## Ba4As2O(001) on an InP(100) substrate
r2SCAN+rVV10 with HSE06 band edges results
VBM of the film relative to the substrate: 0.434 eV
CBM of the film relative to the substrate: 0.184 eV